{"compound": "Nb8Co4SnSb3", "space_group": "#8", "method": "PBEsol+DMFT", "electronic heat capacity coefficient γ [mJ/(mol K²)]": 38.99}
{"compound": "VWCN", "space_group": "#156", "method": "PBEsol+DMFT", "electronic heat capacity coefficient γ [mJ/(mol K²)]": 1.780}
{"compound": "Y2Co4SiGeAs2", "space_group": "#38", "method": "PBEsol+DMFT", "electronic heat capacity coefficient γ [mJ/(mol K²)]": 47.91}
{"compound": "Nb4Ge3", "space_group": "Pbam", "method": "PET-MAD, harmonic, on a structure that the potential relaxed and DFT didn't", "ratio of the lowest phonon gap's upper edge to its lower (1 if there is no gap) by a learned potential": 1, "zero-point energy by a learned potential [meV per atom]": 33.8, "vibrational entropy at 298 K by a learned potential [J/(mol K)]": 214.9}
{"compound": "Sc2MnIr3", "space_group": "#194", "method": "r2SCAN meta-GGA", "energy above hull [meV/atom]": 74, "cohesive energy [eV/atom]": 6.27, "states at Fermi level [per eV per atom]": 0.65, "unenhanced Sommerfeld coefficient [mJ/(mol K²)]": 9.18, "density [g/cm³]": 12.29, "formation energy with spin-orbit coupling [eV/atom]": -0.838}
{"compound": "La6GeSb2S3", "space_group": "C2/m", "method": "r2SCAN+rVV10", "energy above hull [meV/atom]": 52, "cohesive energy [eV/atom]": 5.57, "states at Fermi level [per eV per atom]": 0.37, "unenhanced Sommerfeld coefficient [mJ/(mol K²)]": 10.4, "density [g/cm³]": 5.87, "formation energy with spin-orbit coupling [eV/atom]": -1.884}
{"compound": "Hg2SiF5", "space_group": "#8", "method": "r2SCAN+rVV10", "energy above hull [meV/atom]": 44, "cohesive energy [eV/atom]": 3.81, "states at Fermi level [per eV per atom]": 0.05, "unenhanced Sommerfeld coefficient [mJ/(mol K²)]": 0.88, "density [g/cm³]": 6.27, "formation energy with spin-orbit coupling [eV/atom]": -2.458}
{"compound": "ErRhSn", "space_group": "#189", "method": "r2SCAN meta-GGA", "remark": "4f levels left out", "energy above hull [meV/atom]": 0.0, "states at Fermi level [per eV per atom]": 0.53, "unenhanced Sommerfeld coefficient [mJ/(mol K²)]": 3.75, "density [g/cm³]": 10.55, "formation energy with spin-orbit coupling [eV/atom]": -0.973}
{"compound": "Zr8Co6PdPt", "space_group": "#10", "method": "PBEsol+DMFT", "electronic heat capacity coefficient γ [mJ/(mol K²)]": 65.22}
{"compound": "Ti2NiRu", "space_group": "#123", "method": "r2SCAN meta-GGA", "energy above hull [meV/atom]": 40, "cohesive energy [eV/atom]": 5.66, "states at Fermi level [per eV per atom]": 0.50, "unenhanced Sommerfeld coefficient [mJ/(mol K²)]": 4.76, "density [g/cm³]": 7.61}
{"compound": "Zr2TiInN", "space_group": "#123", "method": "r2SCAN meta-GGA", "energy above hull [meV/atom]": 37, "cohesive energy [eV/atom]": 5.67, "states at Fermi level [per eV per atom]": 0.35, "unenhanced Sommerfeld coefficient [mJ/(mol K²)]": 4.10, "density [g/cm³]": 6.94}
{"compound": "U2Ir2Sn", "space_group": "#127", "method": "r2SCAN meta-GGA", "energy above hull [meV/atom]": 21, "cohesive energy [eV/atom]": 6.34, "states at Fermi level [per eV per atom]": 1.35, "unenhanced Sommerfeld coefficient [mJ/(mol K²)]": 15.85, "density [g/cm³]": 15.36, "formation energy with spin-orbit coupling [eV/atom]": -0.681}